According to r²SCAN+rVV10, Sn₂Ir₃Th (space group P6/mmm) has a net magnetic moment of 0.00 μB/formula unit.